Computed values

r2SCAN meta-GGA run on hexagonal Y3CoAl3Sn2 (P-62m) finished: bulk modulus = 78.5 GPa
r2SCAN+rVV10 run on tetragonal Sr2RhBiN (P4/mmm) finished: bulk modulus = 51.3 GPa
r2SCAN+rVV10 run on orthorhombic BaHfTe3 (Pnma) finished: bulk modulus = 38.7 GPa
r2SCAN+rVV10 run on SnOF2 (Pca21) finished: bulk modulus = 56.4 GPa
r2SCAN meta-GGA run on rhombohedral Co2S3 (R-3c) finished: bulk modulus = 144 GPa
r2SCAN meta-GGA run on orthorhombic YRh5Sn2 (Immm) finished: bulk modulus = 146 GPa
r2SCAN meta-GGA run on tetragonal FeNiPd6 (P4/mmm) finished: bulk modulus = 161 GPa
r2SCAN meta-GGA run on orthorhombic Mg3ScS4 (Cmmm) finished: bulk modulus = 76.7 GPa
r2SCAN meta-GGA run on ZnSnWO6 (P-31c) finished: bulk modulus = 200 GPa
r2SCAN+rVV10 run on CrAsSe4 (C2/m) finished: bulk modulus = 23.0 GPa
r2SCAN meta-GGA run on trigonal Sr3ZnNb2O9 (P-3m1) finished: bulk modulus = 157 GPa
r2SCAN meta-GGA run on monoclinic LaSnF7 (P21/c) finished: bulk modulus = 36.8 GPa
r2SCAN meta-GGA run on orthorhombic ZrZnGa6 (Cmmm) finished: bulk modulus = 79.4 GPa
r2SCAN meta-GGA run on orthorhombic Sc3BO6 (Cmc21) finished: bulk modulus = 171 GPa
r2SCAN meta-GGA run on Nd2SiO4Se (Pbcm) finished: bulk modulus = 111 GPa
r2SCAN meta-GGA run on triclinic Sc4Ti3O12 (P1) finished: bulk modulus = 179 GPa